First-principles data

| crystal | space group | method | N(E_F) [per eV per atom] |
|---|---|---|---|
| CaZnSi | Pnma | r2SCAN | 0.13 |
| LaZn₂In₂ | I4/mmm | r2SCAN | 0.29 |
| Sc₂NTe | R3̄m | r2SCAN | 0.62 |
| Na₃PdAs₃ | C2/m | r2SCAN | 0.30 |
| ThSc₄Mg₃ | P4/mmm | r2SCAN | 1.01 |
| Cs₂BaV₃F₁₂ | C2/m | r2SCAN+U | 0.19 |
| Mg₃Ni₂Si₄ | C2/m | r2SCAN | 0.40 |
| Ag₂Zn₂F₇ | Fd3̄m | r2SCAN | 0.23 |
| ZnIn₄Sn | P2₁/c | r2SCAN | 0.40 |
| CrIrSe₄ | P2₁/c | r2SCAN | 0.39 |
| MnPtGe | Pnma | r2SCAN | 0.29 |
| Ca3IrCu | Pmmn | r2SCAN | 0.32 |
| Ti3V3Sb2 | R32 | r2SCAN | 1.08 |
| Sr₃MgIn | Cmcm | r2SCAN | 0.66 |
| Sr₂PtGa₂ | C2/m | r2SCAN | 0.62 |
| SnS | Amm2 | r2SCAN+rVV10 | 0.041 |